With r2SCAN+D3(BJ), we obtain for Si₂H₇N₃O₂ (P-1, No. 2) a unit cell volume (28 atoms) of 295.7 Å³.
Calculations on B1 lithium chloride with r2SCAN+rVV10 yield a unit cell volume of 131.1 Å³ and a number of formula units Z of 4.
Calculations on Sn2S2SeTe (P3m1) with DFT-LDA yield a unit-cell volume of 146.0 Å³ and a number of formula units Z of 1.
With MACE-MPA-0 (machine-learned potential), we obtain for barium zinc oxysulfide (Cmcm, No. 63) a volume of the unit cell (16 atoms) of 323.8 Å³.
With DFT (PBEsol), we obtain for InGaAlN₃ (Cm, No. 8) a volume of the conventional unit cell (24 atoms) of 295.6 Å³ and a volume per atom of 12.32 Å³.
With DFT (PBE), we obtain for MgSnSTe (P4/mmm) a unit cell volume (Z = 1) of 104.0 Å³ and a volume per atom of 25.99 Å³.
With r2SCAN+rVV10, we obtain for NbRuS₄ (C2/m, No. 12) a unit cell volume of 456.7 Å³ and a number of formula units Z of 4.
Calculations on InAuO (P4/mmm, No. 123) with DFT-LDA yield a cell volume (3 atoms) of 49.85 Å³.
Calculations on L12 PtNi3 (Pm-3m) with DFT (PBE) yield a cell volume V of 48.76 Å³, a number of formula units Z of 1 and a volume per atom of 12.19 Å³.
With MS2, we obtain for Cs₂AgVS₄ (Fddd, No. 70) a unit cell volume (Z = 8) of 2020 Å³.
With r2SCAN meta-GGA, we obtain for Ta3WNi2N (I41/amd) a volume of the conventional unit cell of 749.8 Å³, a number of atoms in the cell of 56 and a volume per atom of 13.39 Å³.
Calculations on ZrAg₃ (P6₃/mmc, No. 194) with optB86b-vdW yield a volume of the conventional unit cell (Z = 2) of 147.5 Å³ and a volume per atom of 18.43 Å³.
Calculations on CaPd₃B (P4mm, No. 99) with r2SCAN meta-GGA yield a volume of the unit cell (Z = 1) of 77.83 Å³ and a volume per atom of 15.57 Å³.
Calculations on Ba₂SnTiO₆ (Fm-3m, No. 225) with DFT (PBEsol) yield a volume of the unit cell (Z = 4) of 534.7 Å³.
Calculations on Li2ZnSnSe4 (Pc) with HSEsol yield a volume of the conventional unit cell (16 atoms) of 387.7 Å³.
With vdW-DF3-opt1, we obtain for molybdenum tetraphosphide (C2/m, No. 12) a unit cell volume (10 atoms) of 162.9 Å³.